Simulation summary

1. LaPtI (No. 164), +1.5% biaxial strain in the (0001) plane: HSE06+D3 a-axis lattice constant 4.462 Å, unit-cell parameter c 11.51 Å, D_calc 7.715 g/cm³, mean NN distance 3.004 Å, smallest first-neighbour distance of platinum 2.695 Å, longest Pt bond length in the first coordination shell 2.990 Å
2. Tb3Si2O6Cl5 (No. 12): r²SCAN inverse volume compressibility 57.2 GPa
3. K2AgIn3Se6 (No. 15): r2SCAN+rVV10 theoretical minimum direct band gap 1.58 eV
4. YCrGeO5 (No. 55): r2SCAN+U formation energy -2.78 eV per atom
5. monoclinic double perovskite La2MgHfO6: r2SCAN shifted to the HSE06 gap zero-frequency electronic refractive index 2.01, ε∞ 4.05, 589 nm refractive index 2.04, Δn (long-wavelength limit) 0.032, double refraction for 589 nm light 0.034, Abbe number (νd) 44
6. RaCuScSe3 (No. 63): r2SCAN+rVV10 Vzz at the Ra nucleus 12.1 ×10²¹ V/m², (Vxx − Vyy)/Vzz at the Ra site 0.43, Vzz at the Cu nucleus -0.48 ×10²¹ V/m², (Vxx − Vyy)/Vzz at the Cu site 0.06, Cu quadrupolar coupling magnitude 2.57 MHz, highest-frequency Cu NQR line 1.28 MHz
7. Cs4Y3NpTe8 (No. 166): HSE theoretical electronic band gap 1.60 eV
8. RbCu2Br3 (Cmcm): DD-r2SCANH with spin-orbit coupling offset of the lowest direct gap above the band gap computed with DD-r²SCANH 0.00 eV
9. K3Tm(PO4)2 (No. 11): r²SCAN high-frequency edge of the phonon DOS 1136 cm^-1, frequency of the highest longitudinal optical (LO) mode at the Γ point 1136 cm^-1, arithmetic mean of the phonon frequencies 410 cm^-1, Debye temperature from the mean phonon frequency 787 K, maximum phonon gap 314 cm^-1, vibrational zero-point energy 76.3 meV per atom
10. GeAt2 (No. 166): r2SCAN+rVV10 shifted to the HSE06 gap index of refraction at 589 nm for light polarized perpendicular to the c-axis 3.81, nc(589 nm) 3.52
11. LiYMgB2N4 (P2/m): PBEsol, at the ground state's structure estimated energy separation from the Ce³⁺ 5d state to the conduction band minimum 0.39 eV
12. ZnIn2TeS3 (No. 10): r2SCAN+rVV10 ΔE_hull 44 meV per atom, cohesive energy per atom 3.38 eV per atom, D_calc 4.85 g/cm³, heat of formation with spin-orbit effects included -0.705 eV per atom